First-principles data

With DFT (r2SCAN), we obtain for AgAl₃Mg₂ (P6₃/mmc, No. 194) a volume-normalized absorption cross section of a small nanosphere in water (400–700 nm) of 7.7 μm²/μm³ and a volume-normalized absorption cross section of a small nanosphere in water (700–1350 nm) of 2.3 μm²/μm³.
With r2SCAN with HSE06 band edges, we obtain for Al in an interstitial position in monoclinic HfO₂ (remark: further charges may be stable) a (3+/+) defect level above the top of the valence band of 4.36 eV and a (3+/+) defect level below the bottom of the conduction band of 1.33 eV.
Calculations on IrNbRhZn (F4̄3m, No. 216) with DFT (r2SCAN) yield a volume of 14.9 Å3/atom.
Calculations on the CdS(101̄0)–Ru interface with DFT (r2SCAN) yield an interface energy of 1.34 J m⁻².
Calculations on FPb₃Sr₅ (Fmmm, No. 69) with hybrid DFT (HSE06) yield an average DOS within approximately ±0.4 eV of the Fermi level of 0.497 states/eV per atom.
Calculations on LiVO(PO₄)·2H₂O (Cmce, No. 64) with r2SCAN+U yield a distance to the convex hull of 16 meV/atom and a calculated density of 2.65 g/cm^3.
Calculations on Ir₃La₈Pt₂ (P1̄, No. 2) with DFT (r2SCAN) yield an electron occupation of the 5d subshell per lanthanum atom of 2.1, a centroid of the occupied La 5d PDOS (EF = 0) of -2.27 eV, an electron occupation of the 4f subshell per lanthanum atom of 0.2, a centroid of the occupied La 4f PDOS (EF = 0) of -2.36 eV, an electron occupation of the 5d subshell per iridium atom of 8.0 and a centroid of the occupied Ir 5d PDOS (EF = 0) of -2.73 eV.
Calculations on Ag₃Au₂Pd₂(1 0 0) (C2/m, No. 12) (8.8 Å film) with vdW-DF-C09 (remark: doubtful: it includes the strain energy of another functional's geometry) yield a surface energy σ of 1.90 J m⁻².
Calculations on ZnSc2S4 (Fd-3m) with DFT (r2SCAN) yield a Debye sound velocity of 3.76 km s⁻¹, a fastest elastic wave speed in any crystal direction of 6.61 km s⁻¹, a slowest speed of sound in any crystal direction of 2.92 km s⁻¹, an acoustic impedance Z (polycrystal) of 20.7 MRayl and a minimum lattice thermal conductivity at 300 K (Cahill model) of 0.85 W/mK.
With DFT (r2SCAN), we obtain for CuGd₃S₇Si (P6₃, No. 173) (at 300 K) a lattice component of thermal conductivity (κl) of 2.3 W/mK, a κL (isotopically pure) of 2.3 W/mK, a κ_lat (grain size 100 nm) of 1.5 W/mK, a lattice thermal diffusivity (D_lat) of 1.3 mm²/s, a volumetric specific heat at constant volume of 1.80 MJ/(m³ K) and a heat-capacity-weighted anharmonic phonon linewidth as a percentage of frequency of 1.7.
Calculations on Y2Ir2Si (C2/c) with DFT (r2SCAN) yield an average net Bader charge per Y atom of 1.70 e, an average net Bader charge per Ir atom of -1.86 e and an average net Bader charge per Si atom of 0.32 e.
With r2SCAN+rVV10, we obtain for LiRb₂Se₄U (P2/m, No. 10) an electron band mass of 9.00 m_e.